Computed values

[DFT-PBEsol] ordered Mg0.625Zn0.375O in Pm, no. 6: cell volume = 190.0 Å³, number of atoms in the cell = 16, volume per atom = 11.87 Å³